{"compound": "CaMg3Ge4As8", "space_group": "P-4", "method": "r2SCAN+rVV10", "cell volume [Å³]": 404.0, "number of formula units Z": 1}
{"compound": "Al₄TeSeS₂", "space_group": "P3m1, No. 156", "method": "PBE+D3(BJ)", "cell volume [Å³]": 194.3, "number of formula units Z": 1}
{"compound": "GaBi₃PoTe₄", "space_group": "P3m1, No. 156", "method": "r2SCAN+D4", "cell volume (9 atoms) [Å³]": 300.7}
{"compound": "SiGe", "space_group": "Pmma", "method": "r2SCAN", "cell volume (4 atoms) [Å³]": 85.33, "volume per atom [Å³]": 21.33}
{"compound": "ordered ZnSe₀.₅Te₀.₅", "space_group": "P3m1, No. 156", "method": "PBE", "cell volume (4 atoms) [Å³]": 106.0}
{"compound": "CrVO4", "space_group": "Cc", "method": "r2SCAN+U", "cell volume [Å³]": 240.2, "number of atoms in the cell": 24}
{"compound": "Al₃Pd₅MgSi", "space_group": "R3m, No. 160", "method": "r2SCAN", "cell volume (hexagonal axes) [Å³]": 429.9, "number of formula units Z": 3}
{"compound": "Th₂Ge", "space_group": "I4/mcm, No. 140", "method": "r2SCAN", "cell volume [Å³]": 335.8, "number of atoms in the cell": 12, "volume per atom [Å³]": 27.98}